Simulation summary

Crystal; Space group; System; Functional; Remark; Result
La3C2I3; C2221; -; r2SCAN+rVV10; -; occupied I 5p band centre relative to the VBM -4.52 eV
Fe2NbSn; Fm-3m; -; r2SCAN; -; "number of electrons in occupied 3d states per Fe atom 6.9; barycentre of the filled part of the Fe 3d band referenced to the Fermi energy -2.32 eV; number of electrons in occupied 4d states per Nb atom 4.4; barycentre of the filled part of the Nb 4d band referenced to the Fermi energy -2.83 eV; number of electrons in occupied 5s states per Sn atom 1.3; barycentre of the filled part of the Sn 5s band referenced to the Fermi energy -9.19 eV"
CsCuSnF6; P312; -; r2SCAN shifted to the HSE06 gap; -; "ordinary-ray index of refraction at a wavelength of 589 nm 1.48; refractive index at 589 nm for light polarized along c 1.44"
CsRbLi4AsP; Pmm2; -; WC; -; computed bandgap 0.7 eV
Mg2AsN3; Cmc2_1; magnesium monovacancy (V_Mg); r2SCAN with HSE06 band edges; further charges may be stable; PL FWHM (300 K, electron capture, initial charge -1) 0.60 eV
Ca3Mg2Zn; Cmcm; -; r2SCAN; -; computed bandgap 0.0 eV
Sc3ZrGa12; P4/mmm; cadmium atom occupying a scandium lattice site (Cd_Sc) (site 2 of 2), substituted fraction x = 1/6; LDA; doubtful: it includes the strain energy of another functional's geometry; energy of substitution 3.1 eV
AlTe; P63/mmc; -; HSE06; -; "computed min. direct gap 2.46 eV; computed E_g^SOC 1.38 eV; computed minimum direct band gap with spin-orbit coupling 2.38 eV"
ScHfAu; C2/m; -; r2SCAN; -; "Im ε_inter at ħω = 0.5 eV 80; Im ε_inter at ħω = 0.75 eV 46; Im ε_inter at ħω = 1 eV 32; Im ε_inter at ħω = 1.25 eV 26; Im ε_inter at ħω = 1.5 eV 21; Im ε_inter at ħω = 2 eV 18"
Cu3ScO6; Cmmm; -; r2SCAN+U; -; "largest atomic magnetic moment 0.94 μ_B; magnetization 0.00 T; energy advantage of parallel spin alignment over the best alternative arrangement -46 meV per magnetic atom"
AgTeO2F; P2_1/m; -; HSE06; -; "computed min. direct gap 3.07 eV; computed E_g^SOC 3.01 eV; computed minimum direct band gap with spin-orbit coupling 3.01 eV"
WC-type ZrTe(10-10) covered by hexagonal Nb4AlC3(0001); -; -; r2SCAN+rVV10; -; "work of separation W_sep 2.28 J m⁻²; minimum interfacial distance 2.79 Å; contact potential across the interface -0.0414 eV"
Cd2Fe3Si; R-3m; +0.8% (0001) biaxial strain; r2SCAN; -; lowest zone-center optical phonon frequency (negative if imaginary) 107.8 cm^-1
RhSn2; Fm-3m; +1% (001) biaxial strain; HISS; -; lowest zone-center optical phonon frequency (negative if imaginary) 138.1 cm^-1
AgMgCrF6; P-31c; -; r2SCAN+SOC; -; "orbital magnetic moment of chromium with spins along c -0.027 μ_B; Cr orbital moment for magnetization along [1 −1 0] -0.026 μ_B"
natrotantite (Na2Ta4O11); -; calculated at 300 K; r2SCAN; -; "force from third-order IFCs as % of that from second-order IFCs at classical thermal displacements 13; percentage contribution of four-phonon processes to the scattering of heat-carrying phonons 24; coherence contribution to lattice thermal conductivity in percent 39"
gamma-CuTi-type TiAg; -; -; r2SCAN; -; total magnetic moment per atom 0.0 μ_B/atom
Cs5InPb8; R-3m; -; r2SCAN+rVV10; -; formation energy -0.3 eV per atom
Sr2BeSi; P63/mmc; -; r2SCAN+rVV10; the magnetic order is undecided; total magnetic moment per atom 0.0 μ_B/atom
NaLiB4O7; Fdd2; -; r2SCAN; signs depend on the cell's orientation; "electronic term of the EO tensor element r23 0.06 pm/V; electronic term of the EO tensor element r51 0.15 pm/V; electronic term of the EO tensor element r42 0.06 pm/V; electronic term of the EO tensor element r33 -0.24 pm/V; electronic term of the EO tensor element r13 0.14 pm/V"
Gd4BC2Br3; P2_1/m; -; r2SCAN; -; "CIELAB lightness L* 57; a* value 0.00; b* 1; CIE 1976 a,b chroma 1"
Mg2(BO3)(OH); Ama2; -; r2SCAN+rVV10; -; "density ρ 1.89 g/cm³; E_coh per atom 5.45 eV per atom"
Fe6Si2B; P-62m; -; r2SCAN; metallic, and in good metals electrons carry most of the heat; "electronic thermal conductivity at 300 K from the Wiedemann–Franz law (PBEsol) 27 W/m·K; bulk/shear modulus ratio 1.99; longitudinal sound velocity v_L 7.07 km/s; v_t 3.88 km/s; Debye velocity 4.33 km/s; T_Debye 585 K; κ_L,min 1.7 W/m·K"
Mo2Ru4CuAl; R-3m; neutral Mo-on-Ru antisite (8-fold site), 32-atom cell; LDA; -; average DOS within approximately ±0.4 eV of the Fermi level 0.506 states/eV per atom